Computed values

| Crystal | Symmetry | Theory | Result |
|---|---|---|---|
| TiCo4Ge6 | I-42m | r2SCAN | electrons per atom (filled shells, Ti 3d) 2.8; band centre from the Fermi level (filled shells, Ti 3d) -2.17 eV; electrons per atom (filled shells, Co 3d) 8.0; band centre from the Fermi level (filled shells, Co 3d) -2.31 eV; electrons per atom (filled shells, Ge 4s) 1.4; band centre from the Fermi level (filled shells, Ge 4s) -9.29 eV |
| Sr3Pt3Zn | Cmcm | r2SCAN | electrons per atom (filled shells, Pt 5d) 9.4; band centre from the Fermi level (filled shells, Pt 5d) -2.99 eV; electrons per atom (filled shells, Zn 3d) 10; band centre from the Fermi level (filled shells, Zn 3d) -7.34 eV |
| Y2RhTe | R3m | r2SCAN+rVV10 | electrons per atom (filled shells, Te 5p) 4.6; band centre from the Fermi level (filled shells, Te 5p) -3.33 eV |
| L12 Ni3Cu | - | r2SCAN | electrons per atom (filled shells, Ni 3d) 8.9; band centre from the Fermi level (filled shells, Ni 3d) -1.94 eV; electrons per atom (filled shells, Cu 3d) 9.7; band centre from the Fermi level (filled shells, Cu 3d) -3.10 eV |